Calculated properties

monoclinic Ag1 Au3 Ba4 Sb4 (space group C2) was studied in PET-MAD-S 1.6 (machine-learned potential), where its volume of the conventional unit cell (24 atoms) equals 758.9 Å³ and its volume per atom equals 31.62 Å³. Within OFR2, cubic Au4 Ca1 Pd1 (space group F-43m) is found to have a unit cell volume of 453.6 Å³, a number of atoms in the cell of 24 and a volume per atom of 18.90 Å³. cubic ordered AgBr0.75Cl0.25 (space group Pm-3m) was studied in DFT (LDA), where its cell volume V equals 172.9 Å³ and its number of atoms in the cell equals 8. trigonal C1 Hf1 N3 Ta3 (space group P3m1) was studied in optB88-vdW, where its unit cell volume equals 87.92 Å³, its number of formula units Z equals 1 and its volume per atom equals 10.99 Å³.